compound, space group, case, experimental value, method, bulk modulus B_0 [GPa]
B4 ZnO, -, (0001) in-plane biaxial strain of +1.2%, "unstrained ZnO (wurtzite, P63mc): bulk modulus 142.6 GPa", PBEsol, 139
Li, Im-3m, started as I-43d, bulk modulus 12 GPa (298 K), PBEsol, 14
AlEuSi, P-6m2, -, -, r2SCAN, 61